[PBEsol+DMFT at 600 K with a fixed double counting] NbVS6 (Pm), double counting: fixed, bands: pbesol, kelvin: 600: magnetic-ion PDOS normalized to the total DOS at the poorer DMFT gap edge (0 when the gap is absent or determined by a wide band) = 0.00 %